Computed values

MgGeTeO6 (space group P312) (on the lattice of CdGeTeO6) was studied in r2SCAN, where its average nearest-neighbor distance equals 1.968 Å and its avg. NN distance at the Mg site (6 neighbors) equals 2.289 Å.
Within r²SCAN+rVV10, TiPtGe(100) [F-43m] on NaBr(100) [Fm-3m] is found to have a work of separation W_sep of 0.81 J/m², a smallest cross-interface atomic separation of 2.89 Å and an interface dipole Δ of 1.90 eV.
Sn4As3 (space group R-3m, rhombohedral) was studied in r2SCAN (remark: the same as without the splitting, since it is a metal in r²SCAN), where its highest phonon frequency as q → 0 including the nonanalytic term equals 171 1/cm.
Ag2CdGeS4 (space group I-42m) was studied in r2SCAN, where its strongest infrared line wavenumber equals 354 1/cm, its maximum IR mode intensity equals 787 km/mol, its sum of infrared (IR) band intensities equals 2006 km/mol and its ωLO,max equals 392 1/cm.
La3Pd3Pt (space group Imm2, orthorhombic) was studied in r2SCAN, where its occupation n_5d per Pt atom equals 9.0 and its EF-referenced center of mass of the occupied Pt 5d partial DOS equals -3.18 eV.
SmTe3 (samarium tritelluride) (space group Cmcm, orthorhombic) was studied in r²SCAN+rVV10, where its ratio of absorption cross-section to particle volume for a small sphere suspended in water at wavelengths of 400 to 700 nm equals 23 μm²/μm³ and its ratio of absorption cross-section to particle volume for a small sphere suspended in water at wavelengths of 700 to 1350 nm equals 2.0 μm²/μm³.
Within r2SCAN, V3RuTe6 (space group R-3, rhombohedral) (remark: not the ground state; doubtful: the cell and its end members may not have kept one structure) is found to have a mixing enthalpy with respect to R-3 Ru2Te3 and R-3 V2Te3 of 22.91 meV atom⁻¹.
TlCu2GeTe4 (space group I-42m, tetragonal) was studied in r²SCAN+rVV10, where its ΔHf equals -0.1 eV atom⁻¹.
Within rVV10, LaTi2Ga2 (space group I4/mmm, tetragonal) (lattice fixed to that of LaSc2Ga2) is found to have a net magnetization of 0.4 μB/atom.
Within r²SCAN+rVV10, C13H15NO3 (space group P-1) is found to have a band gap pressure coefficient of -78.6 meV/GPa, a calculated band-gap deformation potential dE_g/d ln V of 0.92 eV, a calculated direct-gap volume deformation potential aV of 0.92 eV and a hydrostatic bulk modulus of 11.8 GPa.
Within r²SCAN+U, VSi2O6 (space group C2/c, monoclinic) (remark: the magnetic order is undecided) is found to have a net magnetization of 0.1 μB/atom.
Within r2SCAN, LiAc4PtO8 (space group Cmmm) is found to have an energy above hull (E_hull) of 0.0 meV atom⁻¹, an atomization energy per atom of 6.12 eV atom⁻¹, a ρ of 9.12 g/cm^3 and a formation energy with SOC of -2.967 eV atom⁻¹.
Within r2SCAN, BiMg2FeO6 (space group R3, rhombohedral) is found to have a largest atomic magnetic moment of 3.85 μ_B, a Js of 0.00 T and an energy advantage of parallel spin alignment over the best alternative arrangement of -25 meV per magnetic atom.
SnHfSSe3 (space group Pm, monoclinic) was studied in HSE12s, where its calculated electronic band gap equals 0.3 eV.
Within r2SCAN, Ta5Mo4Rh (space group P4/mmm, tetragonal) is found to have a calculated band-gap energy (incl. SOC) of 0.00 eV.
Within r2SCAN, MgIr3B4 (space group Cmcm) is found to have an EFG tensor eigenvalue Vzz for Mg of 1.29 ×10²¹ V/m², a quadrupole asymmetry parameter for magnesium of 0.04, a size of the Mg NMR quadrupolar coupling CQ of 6.21 MHz and a Mg NQR frequency ν_NQR (highest line) of 1.86 MHz.